Calculated properties

formula  space group  functional  result
Ti5RhGa2  #139  r²SCAN  energy above hull 126 meV/atom; cohesive energy 4.77 eV/atom; states at Fermi level 0.63 per eV per atom; unenhanced Sommerfeld coefficient 11.92 mJ/(mol K²); density 6.43 g/cm³
Eu2Ag6Zn3In8  #166  r2SCAN, quasi-harmonic to first order, at constant pressure, with the electrons' part, if any  heat capacity at constant pressure at 300 K by r2SCAN 494 J/(mol K)